According to PBEsol+DMFT, Ti6SnPb [Pm-3] (1 + 1 superlattice) has a γ of 43.768 mJ/(mol K²).

At the r2SCAN level, La2IrCu3 [Fmmm] shows an E_above_hull of 35 meV/atom, a crystal binding energy relative to isolated atoms of 4.79 eV/atom, a D(E_F) of 0.57 per eV per atom, a bare Sommerfeld coefficient of 7.98 mJ/(mol K²), a volumetric mass density of 8.77 g/cm^3 and a formation energy with SOC of -0.342 eV/atom.

According to PBEsol, CaO2 [Immm] has a wavenumber of the lowest-lying optical phonon at the Brillouin zone centre (negative if imaginary) of 222.8 cm^-1, an orientation-averaged linear thermal expansion coefficient α_L(300 K) of 13.04 ×10⁻⁶ K⁻¹, a Grüneisen γ(300 K) of 1.448, a heat capacity at constant pressure (300 K) of 61.65 J/(mol K) and an entropy at 298.15 K of 62.52 J/(mol K).

According to r2SCAN, La3Ni7Ga2 [R-3m] has an E_above_hull of 43 meV/atom, a crystal binding energy relative to isolated atoms of 4.56 eV/atom, a D(E_F) of 0.46 per eV per atom, a bare Sommerfeld coefficient of 13.0 mJ/(mol K²) and a volumetric mass density of 8.39 g/cm^3.

According to r2SCAN, V2MnRu [Fm-3m] has an E_above_hull of 48 meV/atom, a crystal binding energy relative to isolated atoms of 4.97 eV/atom, a D(E_F) of 0.76 per eV per atom, a bare Sommerfeld coefficient of 7.16 mJ/(mol K²) and a volumetric mass density of 7.97 g/cm^3.

According to r2SCAN+rVV10, CuCN2 [Cmcm] has a vibrational entropy at 50 K of 6.4 J/(mol K), a vibrational entropy at 100 K of 20.8 J/(mol K), a vibrational entropy at 200 K of 50.0 J/(mol K), a vibrational entropy at 298 K of 74.4 J/(mol K), a vibrational entropy at 600 K of 127.2 J/(mol K) and a vibrational entropy at 1000 K of 172.0 J/(mol K).

At the r2SCAN level, ZrSiSb2 [Pm] shows an E_above_hull of 56 meV/atom, a crystal binding energy relative to isolated atoms of 4.30 eV/atom, a D(E_F) of 0.05 per eV per atom, a bare Sommerfeld coefficient of 0.44 mJ/(mol K²), a volumetric mass density of 6.70 g/cm^3 and a formation energy with SOC of -0.434 eV/atom.

According to r2SCAN+rVV10, EuI2 [P21/c] has a C_V at 50 K of 51.6 J/(mol K), a C_V at 100 K of 67.5 J/(mol K), a C_V at 200 K of 72.9 J/(mol K), a C_V at 298 K of 73.8 J/(mol K), a C_V at 600 K of 74.7 J/(mol K) and a C_V at 1000 K of 74.7 J/(mol K).

At the r2SCAN level, BaAg5In [Pnma] shows an E_above_hull of 1 meV/atom, a crystal binding energy relative to isolated atoms of 2.90 eV/atom, a D(E_F) of 0.31 per eV per atom, a bare Sommerfeld coefficient of 5.04 mJ/(mol K²) and a volumetric mass density of 8.44 g/cm^3.

At the r2SCAN level, AgRuF6 [P-31c] shows a vibrational entropy at 50 K of 43.2 J/(mol K), a vibrational entropy at 100 K of 93.6 J/(mol K), a vibrational entropy at 200 K of 176.8 J/(mol K), a vibrational entropy at 298 K of 238.4 J/(mol K), a vibrational entropy at 600 K of 364.0 J/(mol K) and a vibrational entropy at 1000 K of 462.4 J/(mol K).

According to r2SCAN, TiCoNiIr [Pmmm] has an E_above_hull of 27 meV/atom, a crystal binding energy relative to isolated atoms of 5.81 eV/atom, a D(E_F) of 0.48 per eV per atom, a bare Sommerfeld coefficient of 4.56 mJ/(mol K²), a volumetric mass density of 11.78 g/cm^3 and a formation energy with SOC of -0.510 eV/atom.

According to r2SCAN+rVV10, La3Y2Sb3 [P63/mcm] has an E_above_hull of 33 meV/atom, a crystal binding energy relative to isolated atoms of 4.85 eV/atom, a D(E_F) of 0.74 per eV per atom, a bare Sommerfeld coefficient of 14.00 mJ/(mol K²), a volumetric mass density of 6.50 g/cm^3 and a formation energy with SOC of -1.135 eV/atom.